Simulation summary

- RbEuIrH6 (F-43m): HSE06 hybrid DFT calculated energy band gap 2.73 eV
- GaGeRh$_{2}$Y (P4/nmm, tetragonal), cell parameters taken from YRh$_{2}$GaSi: r2SCAN meta-GGA calculated energy band gap 0.00 eV